Simulation summary

| crystal | symmetry | method | frequency of the strongest IR mode [cm⁻¹] | maximum IR mode intensity [km/mol] | total infrared absorption intensity [km/mol] | largest ω_LO among the polar modes [cm⁻¹] |
|---|---|---|---|---|---|---|
| Cd2Os(CN)6 | P-31m | r2SCAN meta-GGA | 2037 | 6466 | 13044 | 2111 |